{"formula": "(111)-oriented Ag2O7Rh2 surface", "sg": "Fd-3m", "case": "slab: large", "xc": "RPBE", "adsorption energy of OH by RPBE [eV]": 1.11, "adsorption energy of OOH by RPBE [eV]": 4.00, "adsorption energy of OH less that of OOH by RPBE [eV]": -2.89}